DFT results

Crystal, System, Functional, Remark, Upward shift of the SiO2 band edges relative to silicon caused by the dopant [eV]
"Si(110)/SiO2 interface with interstitial Cu, graded model", 2D concentration of 1.59×10¹⁴ atoms per cm², DFT (r2SCAN), another sort of site lies lower; a nearly equal site gives another shift; includes band bending; an idealized interface; this method failed its lab check, -0.31